Crystal & Symmetry & Functional & Result & measured \\
\hline
perovskite LuGaO$_3$ & - & hybrid DFT (HSE06) & computed least direct gap 5.72 eV; density 9.08 g/cm³; energy above competing phases 48 meV/atom & LuGaO3 (phase not stated): density = 8.8 g/cm³ \\
orthorhombic ZnGaAsS & Pmm2 & r2SCAN+rVV10 & computed least direct gap 0.75 eV & - \\
orthorhombic As$_2$Te$_5$ & Fdd2 & hybrid DFT (HSE06) & computed least direct gap 1.52 eV & - \\
trigonal CsSb(PO$_4$)$_2$ & P$\bar{3}$ & hybrid DFT (HSE06) & computed least direct gap 5.37 eV; computed band gap with spin-orbit coupling 5.22 eV; computed least direct gap with spin-orbit coupling 5.36 eV & - \\